DFT results

According to r²SCAN, Pd₅Sn intermetallic [#12] has a volume of the conventional unit cell (12 atoms) of 188.0 Å³ and a volume per atom of 15.67 Å³. At the r²SCAN level, ThSiSe [#11] shows a conventional cell volume of 143.9 Å³ and a number of atoms in the cell of 6. According to GGA-PBEsol, magnesium mercury indium sulfide (MgHgIn₄S₈) [#216] has a volume of the conventional unit cell of 1266 Å³, a number of formula units Z of 4 and a volume per atom of 22.61 Å³. According to r²SCAN, zirconium tin antimonide (Zr₆SnSb₂) [#189] has a cell volume of 206.5 Å³ and a number of formula units Z of 1. At the r2SCAN+U level, Co₈GaO₄(PO₄)₃F₄ [#1] shows a unit cell volume of 358.7 Å³, a number of atoms in the cell of 32 and a volume per atom of 11.21 Å³. At the r²SCAN level, PtAg6 [R-3m] shows a unit cell volume (hexagonal axes) of 357.4 Å³ and a number of atoms in the cell of 21. According to HSE, InCu intermetallic [#51] has a unit cell volume of 70.48 Å³ and a number of atoms in the cell of 4. At the AM05 level, silver bismuth oxide (Ag₃BiO₄) [#215] shows a unit cell volume (Z = 1) of 137.8 Å³. According to GGA-PBE, rock-salt NaBr [Fm-3m] has a cell volume V (8 atoms) of 219.8 Å³. According to GGA-PBE, CoPd intermetallic [#166] has a cell volume V (hexagonal axes, Z = 3) of 80.47 Å³. According to SevenNet-0 (machine-learned potential), KCaCO₃F [#187] has a unit cell volume (Z = 1) of 104.4 Å³. At the r2SCAN+rVV10 level, V₂Sn₃S₆Se₄ [#156] shows a conventional cell volume (15 atoms) of 335.5 Å³.